Q: What does HSE06 give for BaMgAl in I4/mmm?
A: The near-Fermi-level density of states (DOS, window half-width ≈ 0.2 eV) is 0.558 states/eV per atom.

Q: What does r2SCAN give for SmCrS3 in Pnma (at 600 K)?
A: The median speed of heat-carrying phonons along the highest-κ direction is 2.0 km/s and the median phonon scattering time for heat-carrying modes in the direction of best heat conduction is 2.9 ps.

Q: What does r²SCAN+rVV10 give for trigonal GeO2 (10-11) covered by tetragonal ZrGeO4 (001)?
A: The shortest interatomic distance across the interface is 1.83 Å.

Q: What does r²SCAN+rVV10 give for a MoO3/BiOI van der Waals heterostructure (remark: unreliable, as it has next to no gap)?
A: The interlayer binding energy per unit area is 8.26 meV Å⁻², the vdW gap width is 3.18 Å and the interface dipole energy is 0.513 eV.

Q: What does HSE06+SOC give for mobile holes (h⁺) in Ba2SrCa3Te6 in C2/m?
A: The thermoelectric power at 300 K and a carrier density of 1e+18 cm⁻³ is 436 μV/K, the thermoelectric power at 300 K and a carrier density of 1e+19 cm⁻³ is 250 μV/K, the thermoelectric power at 300 K and a carrier density of 1e+20 cm⁻³ is 99 μV/K and the thermoelectric power at 300 K and a carrier density of 1e+21 cm⁻³ is 25 μV/K.

Task: estimate the HSE06 result for HfTe in P-6m2.
Answer: bandgap calculated with spin–orbit coupling (SOC) 0.00 eV

Q: What does optB88-vdW give for hcp dysprosium?
A: The bulk modulus B is 43 GPa.
Experimentally, it has a bulk modulus of 41 GPa (293 K, adiabatic).

Task: estimate the r²SCAN+D3(BJ) result for Hf2TiSe6 in P-31m.
Answer: volume per atom 24.1 Å³ per atom